First-principles data

Q: What does r2SCAN+rVV10 give for AgCl6Pu (R-3)?
A: The E_above_hull is 51 meV/atom, the cohesion energy is 3.35 eV per atom, the density is 4.50 g/cm3 and the heat of formation with spin-orbit effects included is -1.541 eV per atom.

Task: estimate the r2SCAN+rVV10 result for Ag2EuSe4Sn (I222).
Answer: E_above_hull 43 meV/atom, cohesion energy 3.65 eV per atom, density 6.42 g/cm3 and heat of formation with spin-orbit effects included -0.771 eV per atom

Task: estimate the r²SCAN result for La2MgO6Zr (R-3).
Answer: E_above_hull 24 meV/atom, cohesion energy 6.81 eV per atom and density 6.16 g/cm3

Q: What does r2SCAN+U give for MgO4Ti2 (I41/a)?
A: The E_above_hull is 0.0 meV/atom and the density is 3.89 g/cm3.
Measurements on MgO4Ti2 (spinel, Fd-3m) find a density of 4.05 g/cm³ (pycnometry).

Q: What does r²SCAN give for Na3VO3S (R3c)?
A: The E_above_hull is 0.0 meV/atom, the cohesion energy is 4.52 eV per atom and the density is 2.61 g/cm3.

Q: What does r2SCAN+rVV10 give for F3OV (Cm)?
A: The E_above_hull is 17 meV/atom, the cohesion energy is 4.96 eV per atom and the density is 3.41 g/cm3.
Measurements on F3OV (phase not stated) find a density of 2.459 g/cm³ (293 K, pycnometry).

Task: estimate the r2SCAN+rVV10 result for C21H48N3NaZn (P1).
Answer: E_above_hull 105 meV/atom, cohesion energy 4.08 eV per atom and density 1.17 g/cm3

Task: estimate the r2SCAN+U result for KO8P2W (P21/c).
Answer: E_above_hull 0.0 meV/atom and density 3.95 g/cm3

Q: What does r²SCAN give for Rb3(SO4)F (I4/mcm)?
A: The E_above_hull is 0.0 meV/atom, the cohesion energy is 4.17 eV per atom and the density is 3.79 g/cm3.

Q: What does r²SCAN give for LaLi2O2PuSe2 (P4mm)?
A: The E_above_hull is 12 meV/atom, the cohesion energy is 5.19 eV per atom, the density is 6.59 g/cm3 and the heat of formation with spin-orbit effects included is -2.551 eV per atom.

Task: estimate the r2SCAN+rVV10 result for EuKSe4V (P21/m).
Answer: E_above_hull 6 meV/atom, cohesion energy 4.14 eV per atom and density 4.70 g/cm3

Task: estimate the r2SCAN+rVV10 result for FITl2 (Pnma).
Answer: E_above_hull 2 meV/atom, cohesion energy 3.07 eV per atom, density 7.82 g/cm3 and heat of formation with spin-orbit effects included -1.218 eV per atom

Task: estimate the r2SCAN+U result for AlCr3O6 (P-3m1).
Answer: E_above_hull 80 meV/atom and density 4.49 g/cm3

Task: estimate the r²SCAN result for Bi2Ca4O9 (P21/c).
Answer: E_above_hull 0.0 meV/atom, cohesion energy 4.82 eV per atom, density 5.83 g/cm3 and heat of formation with spin-orbit effects included -2.197 eV per atom

Task: estimate the r2SCAN+rVV10 result for As2BRb3 (C2/c).
Answer: E_above_hull 0.0 meV/atom, cohesion energy 2.99 eV per atom and density 3.41 g/cm3
When it is measured, the density is 3.334 g/cm³ (monoclinic, single crystal, X-ray density).

Task: estimate the r2SCAN+U result for FeGeO3 clinopyroxene (C2/c).
Answer: E_above_hull 8 meV/atom and density 5.11 g/cm3

Task: estimate the r2SCAN+rVV10 result for Cs2SBr6 (Fm-3m).
Answer: E_above_hull 0.0 meV/atom, cohesion energy 2.49 eV per atom and density 4.36 g/cm3

Q: What does r2SCAN+U give for CaCl6KNp (P-31c)?
A: The E_above_hull is 40 meV/atom and the density is 2.97 g/cm3.

Task: estimate the r2SCAN+rVV10 result for C15H14N4O5 (P-1).
Answer: E_above_hull 237 meV/atom, cohesion energy 5.05 eV per atom and density 1.57 g/cm3

Task: estimate the r2SCAN+U result for K2Be3Mn2F12 (P213).
Answer: E_above_hull 5 meV/atom and density 2.84 g/cm3

Task: estimate the r²SCAN result for Ca5AsN5 (Pbcm).
Answer: E_above_hull 0.0 meV/atom, cohesion energy 4.33 eV per atom and density 3.41 g/cm3

Q: What does r2SCAN+rVV10 give for As3Ge2Sn (C2/m)?
A: The E_above_hull is 30 meV/atom, the cohesion energy is 3.50 eV per atom, the density is 5.38 g/cm3 and the heat of formation with spin-orbit effects included is -0.038 eV per atom.

Task: estimate the r2SCAN+U result for BaCaF7Fe (P2/c).
Answer: E_above_hull 3 meV/atom and density 4.31 g/cm3

Task: estimate the r²SCAN result for F4O2OsTl2 (C2/m).
Answer: E_above_hull 18 meV/atom, cohesion energy 4.10 eV per atom, density 7.99 g/cm3 and heat of formation with spin-orbit effects included -1.678 eV per atom

Q: What does r2SCAN+rVV10 give for NH4SCN (P21/c)?
A: The E_above_hull is 55 meV/atom, the cohesion energy is 3.94 eV per atom and the density is 1.38 g/cm3.
When NH4SCN (P21/c) is measured, the density is 1.305 g/cm³.

Task: estimate the r²SCAN result for NbFeOsAl (F-43m).
Answer: E_above_hull 14 meV/atom, cohesion energy 6.09 eV per atom, density 10.9 g/cm3 and heat of formation with spin-orbit effects included -0.376 eV per atom

Task: estimate the r²SCAN result for Cu2EuGaO7Sr2 (Ima2).
Answer: E_above_hull 0.0 meV/atom, cohesion energy 5.03 eV per atom and density 6.21 g/cm3

Q: What does r2SCAN+rVV10 give for β-SeSn (Cmcm)?
A: The E_above_hull is 20 meV/atom, the cohesion energy is 3.54 eV per atom, the density is 6.21 g/cm3 and the heat of formation with spin-orbit effects included is -0.448 eV per atom.
Experiment gives it a formation enthalpy of -94.5 kJ/mol (β, 298 K). Experiment gives SeSn (Pnma) a cohesive energy of 619 kJ/mol (heats of formation) and a density of 6.179 g/cm³ (273 K).

Q: What does r2SCAN+U give for F4FeK (Pnma)?
A: The E_above_hull is 0.0 meV/atom and the density is 3.14 g/cm3.

Task: estimate the r2SCAN+rVV10 result for ZnSiF6·6H2O (R-3).
Answer: E_above_hull 0.0 meV/atom, cohesion energy 3.93 eV per atom and density 2.33 g/cm3
Experiment gives it a density of 2.104 g/cm³ (298 K).

Q: What does r2SCAN+rVV10 give for C7H5N (Pc)?
A: The E_above_hull is 366 meV/atom, the cohesion energy is 5.21 eV per atom and the density is 1.31 g/cm3.

Q: What does r2SCAN+rVV10 give for Cs2Se8U3 (C2/m)?
A: The E_above_hull is 63 meV/atom, the cohesion energy is 4.60 eV per atom, the density is 5.43 g/cm3 and the heat of formation with spin-orbit effects included is -1.448 eV per atom.